With r²SCAN, we obtain for SrBi2Nb2O9 (strontium bismuth niobate) (space group Cmc21) (remark: signs depend on the cell's orientation) a frequency-doubling coefficient d33 of -11.6 pm/V, a frequency-doubling coefficient d32 of -5.60 pm/V and a frequency-doubling coefficient d31 of -2.27 pm/V.
With r²SCAN, we obtain for SnTa(PO4)3 (space group R3c) (remark: signs depend on the cell's orientation) a frequency-doubling coefficient d33 of -1.84 pm/V, a frequency-doubling coefficient d22 of 1.20 pm/V and a frequency-doubling coefficient d31 of 0.72 pm/V.
With r²SCAN, we obtain for Ca4Zn3F14 (space group P-62m) (remark: signs depend on the cell's orientation) a frequency-doubling coefficient d11 of 0.18 pm/V.
Calculations on KNiIO6 (potassium nickel(IV) periodate) (space group P312) with r²SCAN (remark: signs depend on the cell's orientation) yield a frequency-doubling coefficient d22 of 12.4 pm/V.
Calculations on Sr2SnSeS3 (space group Ama2) with r²SCAN (remark: signs depend on the cell's orientation) yield a frequency-doubling coefficient d32 of -15.3 pm/V, a frequency-doubling coefficient d31 of 10.5 pm/V and a frequency-doubling coefficient d33 of -6.10 pm/V.
With r²SCAN, we obtain for HgBeTe2 (space group P-4m2) (remark: signs depend on the cell's orientation) a frequency-doubling coefficient d31 of -79.5 pm/V.
With r²SCAN, we obtain for ZnTa2O6 (zinc tantalate) (space group Imm2) (remark: signs depend on the cell's orientation) a frequency-doubling coefficient d33 of -13.5 pm/V, a frequency-doubling coefficient d32 of 3.47 pm/V and a frequency-doubling coefficient d31 of 2.19 pm/V.
With r²SCAN, we obtain for MgZnSe2 (space group Pmn21) (remark: signs depend on the cell's orientation) a frequency-doubling coefficient d33 of -10.3 pm/V, a frequency-doubling coefficient d31 of 5.81 pm/V and a frequency-doubling coefficient d32 of 4.29 pm/V.